First-principles data

## Tl2MnSnF6 in R-3, #148
r2SCAN+U results
valence-band hole effective mass within the ab plane: 1.8 m0
effective mass of holes in the c direction: 2.1 m0

## Hf2SiN in P6_3/mmc, #194
HSE12s+SOC results
calculated bandgap energy: 0.00 eV

## CdInSbTe in R3m, #160, at 600 K
r2SCAN+rVV10 results
median mean free path (MFP) of heat-conducting phonons: 44 nm
v_median of heat-carrying phonons: 1.7 km/s
median τ of heat-carrying phonons: 21 ps

## C5H16NO5P in P-1, #2
r2SCAN+rVV10 results
number of electrons in occupied 2p states per O atom: 5.0
mean energy of the filled oxygen 2p states measured from the valence band edge: -2.72 eV
number of electrons in occupied 2p states per N atom: 2.5
mean energy of the filled nitrogen 2p states measured from the valence band edge: -5.71 eV